Calculated properties

* PtO<sub>2</sub> (110)/InGaSb<sub>2</sub> (001) [zincblende (100)]: r²SCAN+rVV10 with HSE06 band edges barrier height for electrons going from the substrate to the film 1.05 eV